Calculated properties

r2SCAN with HSE06 band edges run on Cu3PSe4 in #121, substitutional As on the Se site, in the growth limit that most favours this defect finished: formation energy with Fermi level in mid gap = 0.89 eV
r²SCAN run on Mg2InSbN4 in #31 finished: electron Frohlich coupling = 0.433, electron polaron binding = 34 meV, electron polaron mass = 0.19 m_e, hole Frohlich coupling = 1.41, hole polaron binding = 113 meV, hole polaron mass = 2.3 m_e
r2SCAN+rVV10 run on CaLa2I6 in C2/m finished: nearest neighbours (Ca–I) = 3.11 Å, nearest neighbours (La–I) = 3.26 Å
PET-MAD-S 1.6 (machine-learned potential) run on MgCu6Zn6 in #191 finished: volume = 14 Å³ per atom
r²SCAN run on La6FePd2 in #14 finished: net moment = 0.1 μB per atom
r²SCAN run on CaSc2Ru in P4/mmm (remark: metallic, and in good metals electrons carry most of the heat) finished: bulk over shear modulus = 1.92, longitudinal sound speed = 4.96 km/s, transverse sound speed = 2.75 km/s, mean sound speed = 3.07 km/s, Debye temperature = 316 K, minimum lattice thermal conductivity = 0.70 W/(m K)
r²SCAN run on SrCoB in #129 finished: electron phonon coupling lambda = 0.07, three lowest branches share of lambda = 19 %, superconducting temperature = 0.00 K, superconducting temperature anisotropic = 0.00 K, Sommerfeld coefficient with phonon enhancement = 1.3 mJ/(K² mol of formula units), states of both spins at Fermi level = 0.17 per eV per atom
r²SCAN run on Hf5Mn4Ni in #123 finished: field gradient Vzz (Ni) = -2.07 ×10²¹ V/m², field gradient's asymmetry (Ni) = 0.00, quadrupole coupling size (Ni) = 8.11 MHz, highest NQR line (Ni) = 4.05 MHz
r2SCAN+rVV10 run on Ag2HgSiSe3S in #8 finished: volume = 24 Å³ per atom
r²SCAN run on SrAu7In2Si2 in #12 finished: resistivity times mean free path along worst axis = 26.4 ×10⁻¹⁶ Ω m²
HSE06 + spin-orbit coupling run on K2Mg(NH2)4 in #14, holes in the valence band (remark: The holes are so heavy that they may hop rather than move in bands, which the calculation assumes) finished: Seebeck coefficient at 300 K (doping 1e+18 per cm³) = 770 μV/K, Seebeck coefficient at 300 K (doping 1e+19 per cm³) = 571 μV/K, Seebeck coefficient at 300 K (doping 1e+20 per cm³) = 373 μV/K, Seebeck coefficient at 300 K (doping 1e+21 per cm³) = 173 μV/K
r2SCAN+U run on SrNi2(AsO4)2 in #148 finished: largest atomic moment = 1.71 μB, magnetisation = 0.00 T, lead of parallel spins over the best other order = -4 meV per magnetic atom